Within r2SCAN+rVV10, TiMnNi2Be4 (I4/mmm, #139) is found to have a unit-cell volume (Z = 2) of 160.2 Å³ and a volume per atom of 10.01 Å³.

RbZnSbCl6 (P312) was studied in DFT-PBEsol, where its cell volume V equals 276.2 Å³ and its number of formula units Z equals 1.

Pd (Fm-3m) was studied in DFT-PBE, where its volume of the unit cell equals 61.37 Å³, its number of atoms in the cell equals 4 and its volume per atom equals 15.34 Å³.

Within r2SCAN+rVV10, SnOS (C2/c, #15) is found to have a unit-cell volume (48 atoms) of 901.0 Å³ and a volume per atom of 18.77 Å³.

MnCo2PdNi4 (P-4m2, #115) was studied in DFT-PBEsol, where its cell volume (Z = 1) equals 89.34 Å³.

Within PET-OMAD-S+D3(BJ) (machine-learned potential), chalcopyrite ZnGeAs2 (I-42d) is found to have a cell volume of 347.5 Å³ and a number of atoms in the cell of 16.

Within SevenNet-l3i5 (machine-learned potential), Mg4Te3SO16 (P-43m, #215) is found to have a unit cell volume of 606.4 Å³ and a number of formula units Z of 1.

Within DFT (r2SCAN), Ra2Mn2O5 (I4/mmm) is found to have a unit cell volume (Z = 2) of 263.3 Å³ and a volume per atom of 14.63 Å³.

In3Al2As2Sb3 (R3m, #160) was studied in DFT (r2SCAN), where its cell volume (hexagonal axes) equals 902.5 Å³ and its number of formula units Z equals 3.

Ni2AgCu6Sn3 (Imm2, #44) was studied in SevenNet-0 (machine-learned potential), where its unit cell volume (Z = 2) equals 348.4 Å³.

barium stannate (C2/m, #12) was studied in rVV10, where its conventional cell volume equals 344.4 Å³ and its number of atoms in the cell equals 20.

Within DFT (r2SCAN), TiAg2Au (P2/m, #10) is found to have a cell volume V (Z = 4) of 274.2 Å³.

SrCaTi2O6 (Fm-3m) was studied in SevenNet-0+D3(BJ) (machine-learned potential), where its unit-cell volume (40 atoms) equals 471.1 Å³.

Rb3Ag2FeCl9 (P-3m1, #164) was studied in r2SCAN+U+rVV10, where its conventional cell volume equals 384.8 Å³ and its number of atoms in the cell equals 15.

Within DFT (r2SCAN), Ga4PN3 (Cm) is found to have a volume of the unit cell of 220.9 Å³ and a number of atoms in the cell of 16.

lanthanum vanadate (I4_1/a, #88) was studied in optPBE-vdW, where its volume of the unit cell equals 330.6 Å³, its number of atoms in the cell equals 24 and its volume per atom equals 13.77 Å³.

NbCo2B4 (Immm, #71) was studied in optB88-vdW, where its conventional cell volume (Z = 2) equals 119.4 Å³.

Zr5VC2N4 (P-6m2, #187) was studied in DFT (r2SCAN), where its unit-cell volume (Z = 1) equals 141.8 Å³.

Within hybrid DFT (HSE06), MgYScPd3 (I4/mmm) is found to have a cell volume of 446.5 Å³ and a number of atoms in the cell of 24.

CuAuInAlTe4 (I-4, #82) was studied in optPBE-vdW, where its conventional cell volume (Z = 2) equals 504.2 Å³ and its volume per atom equals 31.51 Å³.

Within DFT (r2SCAN), Zr2Al (Cmcm, #63) is found to have a cell volume of 246.8 Å³ and a number of atoms in the cell of 12.

Within PET-OMat-S (machine-learned potential), LiAlTe2 (R3m) is found to have a unit cell volume (hexagonal axes, 12 atoms) of 367.2 Å³.

Within MACE-MPA-0 (machine-learned potential), SbAuF6 (R-3) is found to have a unit-cell volume (hexagonal axes, 24 atoms) of 452.0 Å³.

Within DFT-PBEsol, Sn4AlInN2 (P-6m2, #187) is found to have a unit cell volume of 154.2 Å³ and a number of formula units Z of 1.